DFT (PBEsol) run on Ga4 Hf1 Ti5 in P4/m finished: volume of the conventional unit cell = 163.4 Å³, number of atoms in the cell = 10
DFT (r2SCAN) run on NaBa3RuO6 in R-3c finished: volume of the conventional unit cell (hexagonal axes) = 1058 Å³, number of formula units Z = 6
DFT (r2SCAN) run on Li2LaCu4 in I4/mmm finished: cell volume V = 223.9 Å³, number of atoms in the cell = 14, volume per atom = 15.99 Å³
DFT (r2SCAN) run on Sc2RhPtGa4 in Amm2 finished: unit cell volume = 267.2 Å³, number of atoms in the cell = 16
r2SCAN+rVV10 run on Ag1 Ba1 Cl1 O2 in Cmcm finished: volume of the conventional unit cell (Z = 4) = 419.0 Å³
DFT (r2SCAN) run on Hf4 N1 O1 in P2₁/c finished: cell volume (12 atoms) = 183.2 Å³
DFT (r2SCAN) run on In2 S2 Se1 in Cm finished: cell volume (Z = 4) = 508.4 Å³
PET-OMat-S (machine-learned potential) run on Mo1 N2 Zr1 in R3̄m finished: volume of the unit cell (hexagonal axes, 12 atoms) = 132.2 Å³